Simulation summary

r2SCAN predicts that GaNaTe2 (P-4m2) ((001) plane strained biaxially by +1%) has a volume of 35 Å³/atom.
PBEsol predicts that In2CdSrGe (I4mm) has a volume of 26 Å³/atom.